We ran PBE on Se₂Sn₃Te (space group Immm) and found that its unit cell volume (12 atoms) is 351.8 Å³. When Ga2SeSTe (space group Cc) is calculated with r²SCAN, the cell volume V (Z = 4) is 551.5 Å³ and the volume per atom is 27.58 Å³. We ran PBEsol on CaMgNi2H6 (space group Fm-3m) and found that its unit cell volume (40 atoms) is 313.2 Å³. We ran r²SCAN on Co₂NbTa₂W (space group Fmm2) and found that its volume of the unit cell is 359.3 Å³ and its number of atoms in the cell is 24. We ran r²SCAN on AuBe5-type Ni₅Zr (space group F4̄3m) and found that its unit cell volume (24 atoms) is 293.8 Å³. When Al₂CuNiPt₂Ti₂ (space group P4̄m2) is calculated with LAK, the unit cell volume is 115.7 Å³ and the number of formula units Z is 1. We ran r²SCAN on Au₄NiY₅ (space group P4/mmm) and found that its unit cell volume is 223.2 Å³ and its number of formula units Z is 1. When LaPdZn2 (space group R3m) is calculated with AM05, the unit cell volume (hexagonal axes, 12 atoms) is 240.1 Å³. When AlMn₂Pt (space group I4/mmm) is calculated with r²SCAN, the conventional cell volume is 117.8 Å³ and the number of formula units Z is 2. When O₈W₂Zr (space group P3̄m1) is calculated with PET-OMat-S+D3(BJ) (machine-learned potential), the volume of the conventional unit cell (Z = 1) is 189.1 Å³ and the volume per atom is 17.19 Å³. When AlAuBaH₆ (space group F4̄3m) is calculated with LDA, the unit cell volume (Z = 4) is 445.1 Å³. We ran r²SCAN on CeTlZn (space group P6₃/mmc) and found that its cell volume (Z = 2) is 151.0 Å³. When S₂TeTi (space group Pmn2₁) is calculated with rVV10, the cell volume (8 atoms) is 175.7 Å³. When CaGeN (space group P4/nmm) is calculated with r²SCAN, the unit cell volume (Z = 2) is 95.15 Å³. We ran PBEsol on GaIn₃Se₂Te₂ (space group F222) and found that its volume of the conventional unit cell is 876.2 Å³ and its number of formula units Z is 4. When MoW₇ (space group P4̄m2) is calculated with PET-OMat-S (machine-learned potential), the cell volume V (8 atoms) is 131.0 Å³. We ran r²SCAN on IrO₆Sr₂Ta (space group C2/m) and found that its unit cell volume is 252.6 Å³ and its number of formula units Z is 2. We ran r²SCAN on Fe2Co13 (space group P-1) and found that its volume of the unit cell is 164.2 Å³ and its number of atoms in the cell is 15. When Ge₃Se₄Sn₃Te₂ (space group Cm) is calculated with PBEsol, the unit cell volume is 613.8 Å³ and the number of formula units Z is 2. We ran PET-OMAD-S (machine-learned potential) on Cd4ZnHgTe6 (space group P1) and found that its volume of the unit cell (12 atoms) is 398.2 Å³. We ran r²SCAN on Ir₅Zn (space group P4/mmm) and found that its cell volume (6 atoms) is 84.60 Å³. We ran LDA on ScGaZnO4 (space group R3m) and found that its cell volume V (hexagonal axes) is 230.8 Å³ and its number of atoms in the cell is 21. When marcasite-type NiSe₂ (space group Pnnm) is calculated with r²SCAN, the cell volume V (Z = 2) is 107.2 Å³. When Co₄GaInY₄ (space group C2/m) is calculated with r²SCAN, the volume of the unit cell is 388.8 Å³ and the number of atoms in the cell is 20.